Calculated properties

BaLaAgCl6 in P3
functional: r²SCAN+rVV10
magnetic moment: 0.00 μB/formula unit

PtAlNbO6 in Pnc2
functional: r2SCAN meta-GGA
magnetic moment: 0.00 μB/formula unit

Al$_{3}$Mn$_{2}$Ti$_{3}$ in Immm, orthorhombic
functional: r2SCAN meta-GGA
magnetic moment: 1.05 μB/formula unit

Sn$_{8}$Cu$_{4}$Rh$_{3}$RuZr$_{8}$ in P$\bar{4}$, tetragonal
functional: r2SCAN meta-GGA
magnetic moment: 0.00 μB/formula unit

In$_{2}$AgNi$_{2}$Co$_{3}$ in R3m, rhombohedral
functional: r2SCAN meta-GGA
remark: another spin order may be lower
magnetic moment: 6.26 μB/formula unit

PdY in P2$_{1}$3, cubic
functional: r2SCAN meta-GGA
magnetic moment: 0.00 μB/formula unit

Mg$_{2}$SiO$_{4}$ in P$\bar{3}$m1, trigonal
functional: r2SCAN meta-GGA
magnetic moment: 0.00 μB/formula unit

MgScCo2Ni2 in Imm2
functional: DFT (PBEsol)
remark: another spin order may be lower
magnetic moment: 2.22 μB/formula unit

bixbyite-type Cr$_{2}$O$_{3}$
functional: r²SCAN+U
magnetic moment: 6.0 μB/formula unit

Cs4CrSe4 in I-42m
functional: DFT (PBEsol)
remark: another spin order may be lower
magnetic moment: 2.00 μB/formula unit

Ga$_{6}$FeY$_{2}$ in Fm$\bar{3}$m, cubic
functional: r2SCAN meta-GGA
magnetic moment: 2.12 μB/formula unit

Ir2ZnAl in Fm-3m
functional: r2SCAN meta-GGA
magnetic moment: 0.00 μB/formula unit

CoRh$_{2}$Ti in C2/m, monoclinic
functional: GAM
remark: another spin order may be lower
magnetic moment: 2.33 μB/formula unit

IrTi in Cmcm, orthorhombic
functional: DFT (PBE)
magnetic moment: 0.00 μB/formula unit

BiPd in Cmcm, orthorhombic
functional: DFT (PBE)
magnetic moment: 0.00 μB/formula unit

Ge$_{4}$SeS$_{3}$ in P$\bar{1}$, triclinic
functional: r²SCAN+D4
magnetic moment: 0.00 μB/formula unit

Ba8PdP in P-6m2
functional: r2SCAN meta-GGA
magnetic moment: 0.3 μB/formula unit

MnZnF4 in P21/c
functional: r2SCAN meta-GGA
remark: not the ground state
magnetic moment: 5.00 μB/formula unit

InCa$_{2}$SbO$_{6}$ in R3, rhombohedral
functional: r2SCAN meta-GGA
magnetic moment: 0.00 μB/formula unit

GaNi$_{2}$Fe in P4/mmm, tetragonal
functional: rVV10
magnetic moment: 3.07 μB/formula unit

NbVScO$_{6}$ in P$\bar{1}$, triclinic
functional: PBE+U
remark: another spin order may be lower
magnetic moment: 1.00 μB/formula unit

La2Co2O3Se2 in I4/mmm
functional: HSEsol
remark: not the ground state
magnetic moment: 6.00 μB/formula unit

isoferroplatinum (Pt$_{3}$Fe)
functional: r2SCAN meta-GGA
magnetic moment: 0.00 μB/formula unit

B2 CoAl in Pm-3m
functional: optB86b-vdW
magnetic moment: 0.00 μB/formula unit

Zn$_{2}$CdMgTe$_{4}$ in I$\bar{4}$2m, tetragonal
functional: r²SCAN+rVV10
magnetic moment: 0.00 μB/formula unit

MgZrNi4 in F-43m
functional: r2SCAN meta-GGA
magnetic moment: 0.00 μB/formula unit

Ba2Co2In in C2
functional: DFT (PBE)
magnetic moment: 0.00 μB/formula unit

CuCo$_{4}$Ti$_{3}$ in P4/mmm, tetragonal
functional: r2SCAN meta-GGA
remark: the magnetic order is undecided
magnetic moment: 1.6 μB/formula unit

Rb2AgScCl6 in Fm-3m
functional: r2SCAN meta-GGA
magnetic moment: 0.00 μB/formula unit

TaLiCs$_{2}$O$_{4}$ in Fddd, orthorhombic
functional: r²SCANh
magnetic moment: 0.00 μB/formula unit

Fe6CoPt in P4/mmm
functional: r2SCAN meta-GGA
magnetic moment: 19.89 μB/formula unit

CuCoLa$_{2}$O$_{6}$ in R$\bar{3}$, rhombohedral
functional: r2SCAN meta-GGA
remark: doubtful
magnetic moment: 2.0 μB/formula unit